DFT (LDA) gives MgIn2Te4 (I-42m) a unit cell volume (Z = 2) of 471.0 Å³.

MACE-MPA-0 (machine-learned potential) gives Li8TiO6 (P6_3cm) a unit cell volume (Z = 2) of 298.0 Å³ and a volume per atom of 9.933 Å³.

revTPSS gives Zr2Co2In (P4/mbm) a unit cell volume of 164.9 Å³ and a number of formula units Z of 2.

r²SCANh predicts that Ag17CuIn9Al9O36 (P3m1) has a unit cell volume of 913.0 Å³ and a number of atoms in the cell of 72.

DFT-r2SCAN gives Pd2Cu3Zn4 (C2/m) a unit cell volume (18 atoms) of 235.8 Å³ and a volume per atom of 13.10 Å³.

r²SCAN+rVV10 gives CsNaMn2As2 (P4mm) a unit cell volume (6 atoms) of 156.4 Å³.

DFT-PBEsol predicts that InAl4N2P3 (R3m) has a unit cell volume (hexagonal axes, Z = 3) of 515.0 Å³.

DFT-r2SCAN gives TaW2N5 (I4mm) a unit cell volume of 182.9 Å³ and a number of atoms in the cell of 16.